Calculated properties

| crystal | symmetry | functional | result |
|---|---|---|---|
| bismite (Bi2O3) | - | SCAN | unit cell volume 329.4 Å³; number of formula units Z 4 |
| TaMo5 | Cmmm | PBEsol | unit cell volume (12 atoms) 187.9 Å³ |
| MoNi | P4/mmm | r2SCAN | unit cell volume 25.82 Å³; number of formula units Z 1; volume per atom 12.91 Å³ |
| LiTlCl3 | Fm-3m | MACE-MPA-0 (machine-learned potential) | unit cell volume 1357 Å³; number of formula units Z 8 |
| GeSSe | P21/c | rev-vdW-DF2 | unit cell volume (12 atoms) 306.5 Å³ |
| PbCdS2 | P3m1 | SevenNet-l3i5 (machine-learned potential) | unit cell volume (4 atoms) 123.5 Å³ |
| Hf2O | P-3m1 | r2SCAN | unit cell volume 45.90 Å³; number of atoms in the cell 3 |
| full-Heusler Ba2AuSb | - | r2SCAN | unit cell volume 565.2 Å³; number of atoms in the cell 16; volume per atom 35.33 Å³ |
| Hf2NbSnS8 | P2/m | r²SCAN+D3(BJ) | unit cell volume (12 atoms) 261.7 Å³; volume per atom 21.81 Å³ |
| delafossite AgAlO2 | R-3m | r²SCAN+rVV10 | unit cell volume (hexagonal axes) 130.9 Å³; number of atoms in the cell 12; volume per atom 10.91 Å³ |
| Ga2Al8As5P5 | P1 | HSE06 | unit cell volume 433.4 Å³; number of atoms in the cell 20 |
| Zn4S2SeTe | I-42m | HSE06 | unit cell volume 365.4 Å³; number of atoms in the cell 16 |
| ScPt6Cu | P4/mmm | r2SCAN | unit cell volume (8 atoms) 120.8 Å³ |
| RhAsSe | P213 | SevenNet-l3i5+D3(BJ) (machine-learned potential) | unit cell volume 211.0 Å³; number of formula units Z 4 |
| SbScO3 | R3m | HSE06 | unit cell volume (hexagonal axes, 15 atoms) 223.1 Å³; volume per atom 14.87 Å³ |
| alpha-MoB | - | r2SCAN | unit cell volume 164.6 Å³; number of formula units Z 8 |